Task: estimate the HSE06+D3 result for arsenic selenide (R-3m, no. 166) (+2.4% (0001) biaxial strain).
Answer: calculated bandgap energy 0.6 eV
Experimentally, unstrained As2Se3 (amorphous) has an optical gap of 1.75 eV (approximate).

Task: estimate the r2SCAN+U result for ordered MgW0.5Mo0.5O3 (P1, no. 1).
Answer: elastic tensor component C45 2.7 GPa, elastic tensor component C46 6.7 GPa and elastic tensor component C56 -8.1 GPa

Task: estimate the DFT (r2SCAN) result for SrSiN2 (P21/c, no. 14).
Answer: high-frequency dielectric constant ε_∞ 4.43, ionic permittivity 10.1, refractive index 2.10, Δn 0.050, R (below E_g) 0.127 and electronic polarisability 7.01 Å³ per formula unit

Q: What does HSE06+D3 give for ErSCl (Pmmn) (remark: 4f levels left out)?
A: The calculated min. direct gap is 3.79 eV.

Q: What does r2SCAN+U give for AuMnF6 (C2/c, no. 15)?
A: The Curie–Weiss temperature is 79 K.

Q: What does HSEsol give for Ni2MgO4 (I41/a, no. 88) (spin-polarized, FM)?
A: The max. atomic spin moment m_s is 0.849 μB.

Task: estimate the r2SCAN+U result for Ti2P3NO13 (Cc, no. 9).
Answer: calculated min. direct gap 1.83 eV

Q: What does r2SCAN+rVV10 give for C18H22CoN4O16 (P-1)?
A: The valence band edge splitting ΔE_v between spin channels is 0.73 eV and the energy separation between the spin-up and spin-down conduction band minima is 0.00 eV.

Q: What does RPBE give for the AlZn11Pt4 (101) surface (P4/mmm, no. 123) (remark: on the Pt2Zn5Al side of (101), next to Pt)?
A: The activation barrier E_a for dissociating gaseous H2 on the surface, calculated with the RPBE functional is 0.48 eV, the transition-state energy E_TS for dissociative adsorption of H2 with the RPBE functional is 0.48 eV and the RPBE dissociative adsorption energy of H2 (adjacent fragments) is 0.19 eV.

Task: estimate the hybrid DFT (HSE06) result for SnBeCu2Te4 (I-42m, no. 121).
Answer: calculated min. direct gap 0.41 eV

Q: What does r2SCAN+rVV10 give for the PdN2Se (010) surface (Cmcm, no. 63) (Se termination above 2 Pd and, on the other side, 2 N termination above 2 N)?
A: The avg. surface energy γ_s is 0.063 J/m2, the cleavage energy per unit area is 7.9 meV Å⁻² and the mean tensile surface stress τ (in-plane average) is 0.1 N/m.

Q: What does DFT (PBEsol) give for AlTlZnSe3Te (P1, no. 1) (-0.5% (001) biaxial strain)?
A: The lowest q = 0 optical phonon frequency ν_opt (minus sign if imaginary) is 53.97 1/cm.

Q: What does r2SCAN+rVV10 give for C21H15ClO (Cc, no. 9)?
A: The cell volume per atom is 10 A^3/atom.

Q: What does hybrid DFT (HSE06) give for ordered TiGa0.5Al1.5 (Cmmm, no. 65) (remark: doubtful: it includes the strain energy of another functional's geometry)?
A: The formation energy is -0.5 eV per atom.

Task: estimate the r2SCAN+U result for CoLaCaO4 (I4mm, no. 107).
Answer: ΔE_hull 27 meV/atom and calculated density 5.91 g cm⁻³

Task: estimate the r2SCAN+U result for FeMg3Si2O8 (Pmc21, no. 26).
Answer: shear modulus 73 GPa and Young's modulus E 185 GPa

Task: estimate the r2SCAN+rVV10 result for Cd2AsI (P-4m2, no. 115).
Answer: formation energy -0.3 eV per atom

Q: What does r2SCAN+rVV10 give for Ga3Li2AsTe4 (Cmc21, no. 36)?
A: The cell volume per atom is 28 A^3/atom.

Task: estimate the DFT (r2SCAN) result for La2Mn3IrSi4 (P-4m2).
Answer: elastic tensor component C11 191 GPa, elastic tensor component C12 47.6 GPa, elastic tensor component C13 67.6 GPa, elastic tensor component C33 173 GPa, elastic tensor component C44 85.5 GPa and elastic tensor component C66 55.5 GPa

Q: What does DFT (r2SCAN) give for L21 AlMnCo2?
A: The DOS at E_F is 0.41 per eV per atom.

Task: estimate the r2SCAN+U result for SnSc2FeO6 (P1, no. 1) (absolute temperature 600 K).
Answer: lattice thermal conductivity (k_L) 4.2 W/m-K, isotopically pure κ_ph 4.2 W/m-K, phonon thermal conductivity κ_ph in grains of size 100 nm 3.2 W/m-K, phonon thermal diffusivity D_ph 1.3 mm²/s, volumetric heat capacity at constant volume 3.30 MJ/(m³ K) and heat-capacity-weighted anharmonic linewidth-to-frequency ratio in percent 3.9

Task: estimate the r2SCAN+rVV10 result for BiSn3Te4 (R-3m).
Answer: DOS at E_F 0.53 per eV per atom

Q: What does DFT (r2SCAN) give for Ga3Fe7 (R-3m, no. 166)?
A: The largest atom-resolved magnetic moment is 2.72 μB, the saturation magnetization is 1.68 T, the unsigned degree of spin polarisation at E_F is 64 % and the E(lowest non-FM order) − E(FM) is 33 meV per magnetic atom.

Q: What does DD-r2SCANH with spin-orbit coupling give for BeZn3Te4 (P3m1, no. 156)?
A: The bandgap difference (lowest direct − fundamental, DD-r2SCANH) is 0.05 eV.

Task: estimate the DFT (r2SCAN) result for CrCo2Pt3 (Cmmm).
Answer: formation energy -0.2 eV per atom

Task: estimate the DFT (r2SCAN) result for ZnMn3Cr8S16 (R3m).
Answer: rms displacement of S along c at 298 K 0.081 Å and rms vibrational amplitude of sulfur in a direction perpendicular to c at 298 K 0.080 Å

Q: What does DFT (r2SCAN) give for Sn2Sc6ON (Fm-3m, no. 225)?
A: The imaginary part of the interband dielectric function at 0.5 eV is 14, the imaginary part of the interband dielectric function at 0.75 eV is 24, the imaginary part of the interband dielectric function at 1 eV is 28, the imaginary part of the interband dielectric function at 1.25 eV is 30, the imaginary part of the interband dielectric function at 1.5 eV is 20 and the imaginary part of the interband dielectric function at 2 eV is 5.4.

Q: What does r2SCAN+rVV10 give for ordered Sn0.5Ge0.5Se (P21/m, no. 11)?
A: The ΔE_hull is 29 meV/atom, the cohesive energy per atom is 3.56 eV per atom, the calculated density is 5.69 g cm⁻³ and the formation energy per atom including spin-orbit coupling is -0.326 eV per atom.

Task: estimate the r2SCAN+U result for Mo2Dy5O12 (C2, no. 5).
Answer: conduction-band density-of-states effective mass 2.7 mₑ, electron effective density of states (Nc) at 300 K 1.1e+20 cm^-3, energy offset of the next same-spin conduction band 0.12 eV, m_h 28 mₑ, effective hole mass for density of states calculations 13 mₑ and 300 K effective density of valence-band states N_V 1.2e+21 cm^-3

Q: What does DFT (r2SCAN) give for the (0001) surface of Ba3CaIr2O9 (P-3m1) (ending in Ba over 3 O)?
A: The work function is 3.8 eV.

Q: What does DFT (r2SCAN) give for TlLiSiF6 (P312, no. 149)?
A: The average volume of lithium atoms by Bader partitioning is 3.0 Å^3, the average volume of thallium atoms by Bader partitioning is 32.1 Å^3, the average volume of silicon atoms by Bader partitioning is 2.3 Å^3 and the average volume of fluorine atoms by Bader partitioning is 14.8 Å^3.

Q: What does r2SCAN+U give for SnScFe2O6 (P1, no. 1)?
A: The elastic tensor component C44 is 66.7 GPa, the elastic tensor component C55 is 81.9 GPa, the elastic tensor component C66 is 82.6 GPa, the elastic tensor component C14 is -0.1 GPa, the elastic tensor component C15 is 4.7 GPa and the elastic tensor component C16 is 1.2 GPa.